{"formula": "Zr6CBr12", "sg": "R-3, No. 148", "xc": "r2SCAN", "E_f [eV/atom]": -1.55}
{"formula": "Mn2(HPO3)F2", "sg": "Pnma, No. 62", "xc": "r2SCAN+U", "AFM–PM transition temperature T_N [K]": 25, "mean-field estimate of the ordering temperature [K]": 39, "Weiss temperature θ_W [K]": -41, "energy width of the spin-wave spectrum [meV]": 4.4, "maximum spin-wave velocity [km/s]": 1.4}
{"formula": "C13H14Cl2N2O2RuS", "sg": "P-1, No. 2", "xc": "r2SCAN+rVV10", "mean Bader effective charge Q_B of Cl [e]": -0.63}
{"formula": "WO3 (001)–Pt (001) interface", "xc": "r2SCAN+rVV10", "interlayer distance at the interface [Å]": 1.43}
{"formula": "TbAl2", "sg": "Fd-3m, No. 227", "xc": "r2SCAN", "N(E_F) [per eV per atom]": 0.73}
{"formula": "BaSrGeO4", "sg": "P2_12_12_1, No. 19", "xc": "r2SCAN", "volume [Å³/atom]": 15.7}
{"formula": "W5Nb3", "sg": "P-4m2, No. 115", "case": "on the lattice of W5Mo3", "xc": "HSE06", "calculated band gap [eV]": 0.00}
{"formula": "CoSb2-type IrN2", "case": "-0.75% uniaxial strain along [100]", "xc": "HSE06", "lowest zone-center optical phonon frequency (negative if imaginary) [cm⁻¹]": 184.7}